We ran HSE06 + spin-orbit coupling on BeGeAsP [Cc] and found that its thermoelectric power of the undoped crystal at 900 K is 62 uV/K.
When Ca5Ga2Sb6 [Pbam] is calculated with HSE06 + spin-orbit coupling, the Seebeck tensor component S_aa at room temperature without doping is 53 uV/K, the Seebeck tensor component S_aa at 600 K without doping is 68 uV/K, the Seebeck tensor component S_aa at 900 K without doping is 60 uV/K, the Seebeck tensor component S_bb at room temperature without doping is -407 uV/K, the Seebeck tensor component S_bb at 600 K without doping is -257 uV/K and the Seebeck tensor component S_bb at 900 K without doping is -197 uV/K.
When antimony trisulfide [P2_1/c] is calculated with r2SCAN + spin-orbit coupling, the undoped Seebeck coefficient along the second-best conducting direction at 900 K is -203 uV/K.
When AgCu2PS4 [Pmn2_1] is calculated with r2SCAN + spin-orbit coupling, the Seebeck tensor component S_aa at 900 K without doping is -193 uV/K, the Seebeck tensor component S_bb at 900 K without doping is -93 uV/K and the thermopower S (undoped, c direction, 900 K) is -409 uV/K.
When Ag2BeSiTe4 [I-4] is calculated with HSE06 + spin-orbit coupling, the Seebeck tensor component S_aa at 900 K without doping is -58 uV/K and the thermopower S (undoped, c direction, 900 K) is 148 uV/K.
We ran r2SCAN + spin-orbit coupling on BaSn2O3 [Imma] (remark: The undoped crystal's own electrons and holes change the coefficient by 10 μV/K or more up to 10¹⁸ per cm³ at 900 K, and the second set's often at heavier doping and lower temperature too. Those values hang on the gap, and on giving electrons and holes the same relaxation time. r2SCAN usually makes a gap too narrow. HSE06 gives these bands a gap of 1.28 eV) and found that its thermoelectric power of the undoped crystal at 600 K is -152 uV/K and its thermoelectric power of the undoped crystal at 900 K is -104 uV/K.
We ran HSE06 + spin-orbit coupling on Bi3InS6 [R3m] and found that its thermoelectric power of the undoped crystal at 600 K is -364 uV/K and its thermoelectric power of the undoped crystal at 900 K is -293 uV/K.
When β-MoSi2 [P6222] is calculated with HSE06 + spin-orbit coupling, the Seebeck tensor component S_aa at room temperature without doping is -120 uV/K, the Seebeck tensor component S_aa at 600 K without doping is -60 uV/K, the Seebeck tensor component S_aa at 900 K without doping is -17 uV/K, the thermopower S (undoped, c direction, 300 K) is 101 uV/K, the thermopower S (undoped, c direction, 600 K) is 110 uV/K and the thermopower S (undoped, c direction, 900 K) is 151 uV/K.
We ran HSE06 + spin-orbit coupling on Ba2Ca2P2O [I4/mmm] and found that its Seebeck tensor component S_aa at 600 K without doping is -174 uV/K, its Seebeck tensor component S_aa at 900 K without doping is -176 uV/K, its thermopower S (undoped, c direction, 600 K) is -211 uV/K and its thermopower S (undoped, c direction, 900 K) is -167 uV/K.
We ran r2SCAN + spin-orbit coupling on BeSiAsP [I212121] and found that its thermoelectric power of the undoped crystal at 600 K is -21 uV/K and its thermoelectric power of the undoped crystal at 900 K is 20 uV/K.
We ran r2SCAN + spin-orbit coupling on CaMg2CrN4 [Pmn21] and found that its thermoelectric power of the undoped crystal at 900 K is -92 uV/K.
When ZnTe [P6422] is calculated with r2SCAN + spin-orbit coupling (remark: The undoped crystal's own electrons and holes change the coefficient by 10 μV/K or more up to 10¹⁸ per cm³ at 900 K, and the second set's often at heavier doping and lower temperature too. Those values hang on the gap, and on giving electrons and holes the same relaxation time. r2SCAN usually makes a gap too narrow. HSE06 gives these bands a gap of 1.28 eV), the Seebeck tensor component S_aa at 600 K without doping is -585 uV/K, the Seebeck tensor component S_aa at 900 K without doping is -356 uV/K and the thermopower S (undoped, c direction, 900 K) is -39 uV/K.
We ran HSE06 + spin-orbit coupling on Be2GeSiP4 [I-4] and found that its thermoelectric power of the undoped crystal at 900 K is 119 uV/K.
When cobalt monoboride [Pnma] is calculated with r2SCAN + spin-orbit coupling (remark: The undoped crystal's own electrons and holes change the coefficient by 10 μV/K or more up to 10²¹ per cm³ at 300 K, up to 10²¹ at 600 K and up to 10²¹ at 900 K, and the second set's often at heavier doping and lower temperature too. Those values, of which some even have their sign reversed, hang on the overlap, and on giving electrons and holes the same relaxation time. r2SCAN can close a real gap. HSE06 gives these bands a gap of 0.11 eV), the Seebeck tensor component S_aa at room temperature without doping is 9 uV/K, the Seebeck tensor component S_aa at 600 K without doping is -30 uV/K, the Seebeck tensor component S_aa at 900 K without doping is -56 uV/K, the Seebeck tensor component S_bb at room temperature without doping is 39 uV/K, the Seebeck tensor component S_bb at 600 K without doping is 31 uV/K and the Seebeck tensor component S_bb at 900 K without doping is 16 uV/K.
We ran HSE06 + spin-orbit coupling on YNbPd2Sn2 [Pmn2_1] and found that its thermoelectric power of the undoped crystal at room temperature is -162 uV/K, its thermoelectric power of the undoped crystal at 600 K is -151 uV/K and its thermoelectric power of the undoped crystal at 900 K is -124 uV/K.
We ran HSE06 + spin-orbit coupling on orthorhombic TiNiSi and found that its thermopower S (undoped, c direction, 300 K) is -53 uV/K, its thermopower S (undoped, c direction, 600 K) is -41 uV/K and its thermopower S (undoped, c direction, 900 K) is -38 uV/K.